compound; symmetry; method; result
VRhAl2; P4/mmm; r2SCAN; "zz component of the V electric-field-gradient tensor in its principal axis system 2.12 ×10²¹ V/m²; EFG asymmetry parameter η at the V site 0.00; absolute value of the nuclear quadrupole coupling constant of vanadium 2.67 MHz; highest V NQR frequency 0.572 MHz; zz component of the Rh electric-field-gradient tensor in its principal axis system 3.39 ×10²¹ V/m²; EFG asymmetry parameter η at the Rh site 0.00"
Pt3NbY2Ge4; P-4m2; r2SCAN; "zz component of the Y electric-field-gradient tensor in its principal axis system 2.52 ×10²¹ V/m²; EFG asymmetry parameter η at the Y site 0.83; EFG asymmetry parameter η at the Nb site 0.00"
NiCdCl5; C2/c; r2SCAN+U; "zz component of the Cd electric-field-gradient tensor in its principal axis system 10.7 ×10²¹ V/m²; EFG asymmetry parameter η at the Cd site 0.47; zz component of the Ni electric-field-gradient tensor in its principal axis system 4.34 ×10²¹ V/m²; EFG asymmetry parameter η at the Ni site 0.14; absolute value of the nuclear quadrupole coupling constant of nickel 17.0 MHz; highest Ni NQR frequency 8.52 MHz"
Co2MnTi; P4/mmm; r2SCAN; "zz component of the Ti electric-field-gradient tensor in its principal axis system 0.62 ×10²¹ V/m²; EFG asymmetry parameter η at the Ti site 0.00; absolute value of the nuclear quadrupole coupling constant of titanium 3.70 MHz; highest Ti NQR frequency 0.792 MHz; zz component of the Mn electric-field-gradient tensor in its principal axis system -0.50 ×10²¹ V/m²; EFG asymmetry parameter η at the Mn site 0.00"
C12H8Br2O4S2; C2/c; r2SCAN+rVV10; "zz component of the S electric-field-gradient tensor in its principal axis system 19.3 ×10²¹ V/m²; EFG asymmetry parameter η at the S site 0.93; absolute value of the nuclear quadrupole coupling constant of sulfur 32.4 MHz; highest S NQR frequency 18.4 MHz; zz component of the Br electric-field-gradient tensor in its principal axis system 79.3 ×10²¹ V/m²; EFG asymmetry parameter η at the Br site 0.03"
KBC4N4; I4_1/a; r2SCAN; "zz component of the K electric-field-gradient tensor in its principal axis system -0.79 ×10²¹ V/m²; EFG asymmetry parameter η at the K site 0.00; absolute value of the nuclear quadrupole coupling constant of potassium 1.16 MHz; highest K NQR frequency 0.578 MHz; zz component of the B electric-field-gradient tensor in its principal axis system 0.021 ×10²¹ V/m²; EFG asymmetry parameter η at the B site 0.00"
PbInRh3S2; R-3m; r2SCAN; "zz component of the Pb electric-field-gradient tensor in its principal axis system -66.0 ×10²¹ V/m²; EFG asymmetry parameter η at the Pb site 0.00; zz component of the S electric-field-gradient tensor in its principal axis system -4.39 ×10²¹ V/m²; EFG asymmetry parameter η at the S site 0.00; absolute value of the nuclear quadrupole coupling constant of sulfur 7.37 MHz; highest S NQR frequency 3.69 MHz"
Mg3Rh2Ga3; Cmcm; r2SCAN; "zz component of the Rh electric-field-gradient tensor in its principal axis system -3.37 ×10²¹ V/m²; EFG asymmetry parameter η at the Rh site 0.19"
AlPd4Mg2La; R-3m; r2SCAN; "zz component of the La electric-field-gradient tensor in its principal axis system -10.0 ×10²¹ V/m²; EFG asymmetry parameter η at the La site 0.00; absolute value of the nuclear quadrupole coupling constant of lanthanum 49.9 MHz; highest La NQR frequency 10.7 MHz; zz component of the Mg electric-field-gradient tensor in its principal axis system 1.14 ×10²¹ V/m²; EFG asymmetry parameter η at the Mg site 0.00"
Y7CuS5; Cmcm; r2SCAN; "zz component of the Cu electric-field-gradient tensor in its principal axis system -3.52 ×10²¹ V/m²; EFG asymmetry parameter η at the Cu site 0.19; absolute value of the nuclear quadrupole coupling constant of copper 18.7 MHz; highest Cu NQR frequency 9.43 MHz"
In2MoHf5; I4/mmm; r2SCAN; "zz component of the Mo electric-field-gradient tensor in its principal axis system 10.4 ×10²¹ V/m²; EFG asymmetry parameter η at the Mo site 0.02; absolute value of the nuclear quadrupole coupling constant of molybdenum 5.53 MHz; highest Mo NQR frequency 1.66 MHz; zz component of the In electric-field-gradient tensor in its principal axis system -5.89 ×10²¹ V/m²; EFG asymmetry parameter η at the In site 0.04"
ScMnNiP2; I-4m2; r2SCAN; "zz component of the P electric-field-gradient tensor in its principal axis system 5.04 ×10²¹ V/m²; EFG asymmetry parameter η at the P site 0.60"
K6Na14MgTl18; Pm-3; r2SCAN; "zz component of the K electric-field-gradient tensor in its principal axis system -1.92 ×10²¹ V/m²; EFG asymmetry parameter η at the K site 0.21; absolute value of the nuclear quadrupole coupling constant of potassium 2.79 MHz; highest K NQR frequency 1.41 MHz; zz component of the Mg electric-field-gradient tensor in its principal axis system 0.00 ×10²¹ V/m²"
PdNiZr2; Amm2; r2SCAN; "zz component of the Ni electric-field-gradient tensor in its principal axis system 3.58 ×10²¹ V/m²; EFG asymmetry parameter η at the Ni site 0.92; absolute value of the nuclear quadrupole coupling constant of nickel 14.0 MHz; highest Ni NQR frequency 7.93 MHz; zz component of the Pd electric-field-gradient tensor in its principal axis system 11.0 ×10²¹ V/m²; EFG asymmetry parameter η at the Pd site 0.39"
TaNaO3; Cmcm; r2SCAN; "zz component of the Ta electric-field-gradient tensor in its principal axis system 0.70 ×10²¹ V/m²; EFG asymmetry parameter η at the Ta site 0.43; absolute value of the nuclear quadrupole coupling constant of tantalum 53.8 MHz; highest Ta NQR frequency 11.3 MHz"
HfGeBr6; C2/m; r2SCAN+rVV10; "zz component of the Hf electric-field-gradient tensor in its principal axis system 3.96 ×10²¹ V/m²; EFG asymmetry parameter η at the Hf site 0.66; absolute value of the nuclear quadrupole coupling constant of hafnium 322 MHz; highest Hf NQR frequency 65.9 MHz; zz component of the Ge electric-field-gradient tensor in its principal axis system 5.50 ×10²¹ V/m²; EFG asymmetry parameter η at the Ge site 0.00"